DFT results

With r2SCAN, we obtain for Lu2Zr11C12 in P-3 a unit cell volume of 1039 Å³ and a number of formula units Z of 3.
With LDA, we obtain for diindium pentatelluride in C2/m a unit cell volume of 443.0 Å³ and a number of formula units Z of 2.
Calculations on GaSn in P63/mmc with r2SCAN yield a volume of the unit cell (4 atoms) of 95.97 Å³ and a volume per atom of 23.99 Å³.
With r2SCAN, we obtain for CaBe2P2 in P-3m1 a cell volume (5 atoms) of 80.32 Å³.
Calculations on MnCoPtNi6 in Cm with PET-OMat-S (machine-learned potential) yield a unit-cell volume of 209.1 Å³ and a number of formula units Z of 2.
Calculations on CsNaPdSi2 in P-6m2 with r2SCAN yield a volume of the unit cell (Z = 1) of 184.8 Å³.
With r²SCAN+rVV10, we obtain for Na2Pd(OH)6 in P-3 a volume of the unit cell (15 atoms) of 129.6 Å³ and a volume per atom of 8.640 Å³.
With PET-OMat-S (machine-learned potential), we obtain for manganese nickel nitride in Pm-3m a cell volume (5 atoms) of 56.72 Å³ and a volume per atom of 11.34 Å³.
With TM, we obtain for rock-salt ZnS in Fm-3m a unit cell volume (8 atoms) of 128.2 Å³.
Calculations on InAl4GaTe3Se3 in Cm with rev-vdW-DF2 yield a cell volume (Z = 2) of 700.9 Å³.
With SOGGA, we obtain for LaRu2Zn3 in P6/mmm a unit cell volume of 98.97 Å³ and a number of atoms in the cell of 6.
With r2SCAN, we obtain for Au8Al2Bi in C2/m a unit-cell volume of 406.6 Å³, a number of formula units Z of 2 and a volume per atom of 18.48 Å³.
With HSE06+D3(BJ), we obtain for IO2F in Cc (remark: doubtful: it relaxed to a cell whose proportions differ from the given one's by over 8%) a conventional cell volume (16 atoms) of 249.9 Å³.
With BEEF-vdW, we obtain for PtAl4Si in P4/mmm a cell volume (Z = 1) of 106.2 Å³ and a volume per atom of 17.70 Å³.
Calculations on La2Al3Ga in Pmm2 with OFR2 yield a volume of the unit cell of 147.1 Å³ and a number of atoms in the cell of 6.
Calculations on GeSi7 in I-42m with PBEsol yield a cell volume V of 327.0 Å³ and a number of formula units Z of 2.
Calculations on rock-salt germanium telluride with r²SCAN+rVV10 yield a volume of the conventional unit cell (Z = 4) of 210.1 Å³.
Calculations on C3H5N3O8 in Cmc21 with rVV10 yield a cell volume V (Z = 4) of 761.7 Å³.
Calculations on TaNbC2 in P4/mmm with LDA yield a volume of the conventional unit cell of 42.99 Å³ and a number of atoms in the cell of 4.
Calculations on SbTe5 in P2/m with PET-OMAD-S (machine-learned potential) yield a unit cell volume of 187.4 Å³ and a number of formula units Z of 1.
Calculations on Cu2NCl in C2 with PBEsol yield a cell volume of 127.8 Å³ and a number of atoms in the cell of 8.
Calculations on ε-indium monoselenide with PBE+D3(BJ) yield a cell volume (8 atoms) of 234.6 Å³.
Calculations on Hg2TeS in I-42d with r²SCAN+rVV10 yield a unit cell volume of 477.8 Å³ and a number of formula units Z of 4.
Calculations on SnCd4Se5 in I-4 with r²SCAN+rVV10+SOC yield a volume of the conventional unit cell of 600.6 Å³ and a number of formula units Z of 2.
With PBE, we obtain for rhombohedral lanthanum aluminate a conventional cell volume (hexagonal axes) of 336.2 Å³ and a number of formula units Z of 6.
With r2SCAN, we obtain for lithium metagermanate in Cmc21 a cell volume of 253.2 Å³ and a number of atoms in the cell of 24.
With r2SCAN, we obtain for MgScPdIn in F-43m a unit cell volume (Z = 4) of 306.1 Å³.
Calculations on α-cesium lead iodide with TPSS yield a conventional cell volume (5 atoms) of 262.2 Å³ and a volume per atom of 52.44 Å³.
Calculations on Mg2AsN3 in Cmc21 with rev-vdW-DF2 yield a unit cell volume of 292.1 Å³, a number of atoms in the cell of 24 and a volume per atom of 12.17 Å³.
Calculations on BiCd3GaO6 in R3m with r2SCAN yield a unit cell volume (hexagonal axes, 33 atoms) of 497.3 Å³.
Calculations on Sc2Se2Te in Immm with r2SCAN yield a cell volume of 270.4 Å³, a number of atoms in the cell of 10 and a volume per atom of 27.04 Å³.
Calculations on In4P3Sb in I-42m with LDA yield a volume of the unit cell of 428.8 Å³ and a number of formula units Z of 2.